NbC/InGaAs₂(110) Schottky junction
functional: r²SCAN
energy per unit interface area: 0.83 J m⁻²

rubidium hexafluororuthenate(V) (space group R3̄m)
functional: GW (G0W0@r2SCAN)
calculated smallest direct gap: 5.41 eV
Z factor at the valence band edge: 0.76
quasiparticle renormalization factor Z at the CBM: 0.77